We ran RPBE on the (2 0 1) face of La4C5 in Pbam and found that its N adsorption energy (RPBE) is -1.51 eV.